Calculated properties

1. Ga$_{2}$InMg [Pmmn, no. 59]: r²SCAN reflectance (λ = 450 nm) 88 %, reflectance (λ = 550 nm) 87 %, reflectance (λ = 633 nm) 85 %, reflectance (λ = 650 nm) 85 %
2. PbIrGd$_{2}$ [P4/mmm, no. 123]: r²SCAN reflectance (λ = 450 nm) 49 %, reflectance (λ = 550 nm) 54 %, reflectance (λ = 633 nm) 55 %, reflectance (λ = 650 nm) 54 %
3. Au$_{5}$Pd$_{6}$Nb [Cmmm, no. 65]: r²SCAN reflectance (λ = 450 nm) 62 %, reflectance (λ = 550 nm) 67 %, reflectance (λ = 633 nm) 68 %, reflectance (λ = 650 nm) 68 %
4. AuYP$_{2}$ [P4/nmm, no. 129]: r²SCAN reflectance (λ = 450 nm) 43 %, reflectance (λ = 550 nm) 45 %, reflectance (λ = 633 nm) 50 %, reflectance (λ = 650 nm) 50 %
5. Al$_{6}$YSr [Pmm2, no. 25]: r²SCAN reflectance (λ = 450 nm) 64 %, reflectance (λ = 550 nm) 65 %, reflectance (λ = 633 nm) 65 %, reflectance (λ = 650 nm) 64 %
6. Mo$_{5}$B$_{2}$P [I4/mcm, no. 140]: r²SCAN reflectance (λ = 450 nm) 52 %, reflectance (λ = 550 nm) 60 %, reflectance (λ = 633 nm) 72 %, reflectance (λ = 650 nm) 73 %
7. NiNbRbS$_{3}$ [P2$_{1}$/m, no. 11]: r²SCAN reflectance (λ = 450 nm) 30 %, reflectance (λ = 550 nm) 29 %, reflectance (λ = 633 nm) 30 %, reflectance (λ = 650 nm) 29 %
8. cupric telluride [P$\bar{3}$m1, no. 164]: r2SCAN+rVV10 reflectance (λ = 450 nm) 29 %, reflectance (λ = 550 nm) 44 %, reflectance (λ = 633 nm) 55 %, reflectance (λ = 650 nm) 58 %